Computed values

formula & symmetry & method & result \\
\hline
TiWO4 & Cmmm & r2SCAN+U & titanium electric field gradient (V_zz) -3.13 ×10²¹ V/m²; asymmetry parameter of the electric field gradient at Ti 0.64; magnitude of C_Q(Ti) 18.7 MHz; maximum titanium nuclear quadrupole resonance (NQR) frequency 3.83 MHz; tungsten electric field gradient (V_zz) -26.6 ×10²¹ V/m²; asymmetry parameter of the electric field gradient at W 0.64 \\
LiYMg2S4 & P2/m & r2SCAN & lithium electric field gradient (V_zz) 0.016 ×10²¹ V/m²; asymmetry parameter of the electric field gradient at Li 0.25; magnitude of C_Q(Li) 0.015 MHz; maximum lithium nuclear quadrupole resonance (NQR) frequency 0.008 MHz; yttrium electric field gradient (V_zz) -3.15 ×10²¹ V/m²; asymmetry parameter of the electric field gradient at Y 0.10 \\
C18H16Cl4N2O2 & P-1 & r2SCAN+rVV10 & oxygen electric field gradient (V_zz) 13.4 ×10²¹ V/m²; asymmetry parameter of the electric field gradient at O 0.35; magnitude of C_Q(O) 8.32 MHz; maximum oxygen nuclear quadrupole resonance (NQR) frequency 2.44 MHz; nitrogen electric field gradient (V_zz) -8.18 ×10²¹ V/m²; asymmetry parameter of the electric field gradient at N 0.56 \\
BaNb4O6 & P4/mmm & r2SCAN & barium electric field gradient (V_zz) 0.49 ×10²¹ V/m²; asymmetry parameter of the electric field gradient at Ba 0.00; magnitude of C_Q(Ba) 2.81 MHz; maximum barium nuclear quadrupole resonance (NQR) frequency 1.41 MHz \\